{"formula": "BaGa2Ge2O8", "sg": "C2/c", "xc": "r²SCAN", "Ge 4s orbital occupancy per atom": 0.5, "DOS-weighted average of E − E_VBM over occupied Ge 4s states [eV]": -6.48, "Ge 4p orbital occupancy per atom": 1.0, "DOS-weighted average of E − E_VBM over occupied Ge 4p states [eV]": -3.24, "O 2p orbital occupancy per atom": 5.0, "DOS-weighted average of E − E_VBM over occupied O 2p states [eV]": -1.64}
{"formula": "Sr2Si2Se5", "sg": "P21/c", "xc": "r2SCAN + spin-orbit coupling", "magnitude of the valence-band spin splitting [meV]": 0.00, "linear-in-k valence-band spin-splitting parameter [eV Å]": 0.00, "conduction band spin-splitting energy [meV]": 0.00, "k-linear conduction-band spin-splitting coefficient [eV Å]": 0.00}
{"formula": "Ti5Co", "sg": "Cmmm", "xc": "MACE-MPA-0 (machine-learned potential)", "lowest zone-center optical phonon frequency (negative if imaginary) [1/cm]": 74.99}
{"formula": "ZrVTe4", "sg": "P2/m", "xc": "HSE06", "calculated band gap [eV]": 0.00}
{"formula": "(Hf0.62Si0.38)O2 glass", "xc": "r2SCAN+rVV10", "remark": "a learned potential made the glass", "300 K min. thermal conductivity (Cahill-Pohl) [W/m-K]": 0.87, "high-temperature amorphous limit of thermal conductivity (Cahill–Pohl) [W/m-K]": 0.95, "longitudinal sound velocity [km s⁻¹]": 4.32, "shear-wave velocity VS [km s⁻¹]": 2.44}
{"formula": "Ga2AsSb", "sg": "Cm", "case": "Zn substituting for Ga (site 4 of 8), 1 in 24", "xc": "PET-OMat-S (machine-learned potential)", "substitutional energy [eV]": 0.39}
{"formula": "V3Mo3Si2", "sg": "R32", "xc": "r²SCAN", "volume [Å^3/atom]": 13.6}
{"formula": "Sc2NiCu3", "sg": "R-3m", "xc": "r²SCAN", "orbital-resolved DOS at EF for Sc 3d (eV⁻¹ per Sc atom)": 0.92, "orbital-resolved DOS at EF for Ni 3d (eV⁻¹ per Ni atom)": 0.43, "orbital-resolved DOS at EF for Cu 3d (eV⁻¹ per Cu atom)": 0.15}
{"formula": "Na2Mg3F8", "sg": "C2/m", "xc": "HSE06", "calculated minimum direct band gap [eV]": 9.18}
{"formula": "silicon-arsenic-selenium glass (38 at.% Si, 29 at.% As and 33 at.% Se)", "xc": "r2SCAN with HSE06's shift", "remark": "a learned potential made the glass", "n(1550 nm)": 2.779}
{"formula": "Sc4PdCu2Zn", "sg": "R-3m", "xc": "r²SCAN", "electric field gradient Vzz at Pd [×10²¹ V/m²]": -0.39, "(Vxx − Vyy)/Vzz at the Pd site": 0.00, "abs(CQ) for Pd [MHz]": 6.21, "highest-frequency Pd NQR line [MHz]": 1.86, "electric field gradient Vzz at Cu [×10²¹ V/m²]": 0.25, "(Vxx − Vyy)/Vzz at the Cu site": 0.00}
{"formula": "CaCu3Pt4O12", "sg": "Im-3", "xc": "r²SCAN", "site magnetic moment (max.) [μB]": 0.61, "μ0M [T]": 0.00, "energy advantage of parallel spin alignment over the best alternative arrangement [meV per magnetic atom]": -8}
{"formula": "La3CuSnSe7", "sg": "P63", "case": "at T = 300 K", "xc": "r2SCAN+rVV10", "median MFP of heat-carrying phonons [nm]": 44, "median vg (heat carriers) [km s⁻¹]": 2.0, "thermal-conductivity-weighted median phonon lifetime [ps]": 19}
{"formula": "P63/mmc SrIn2P2(0001) on P21/m HfSe3(001)", "xc": "r2SCAN+rVV10", "interfacial work of separation [J/m^2]": 0.947, "shortest film–substrate distance [Å]": 2.65, "interfacial dipole [eV]": -1.37}
{"formula": "HfZrV2As2", "sg": "I4mm", "xc": "r²SCAN", "Re εr at 633 nm wavelength": 4.5, "imaginary relative permittivity (2nk) at 633 nm": 25}
{"formula": "Ba2OI2", "sg": "Ibam", "xc": "r2SCAN+rVV10", "elastic constant C11 [GPa]": 33.3, "elastic constant C12 [GPa]": 23.1, "elastic constant C13 [GPa]": 17.6, "elastic constant C22 [GPa]": 49.1, "elastic constant C23 [GPa]": 13.6, "elastic constant C33 [GPa]": 66.0}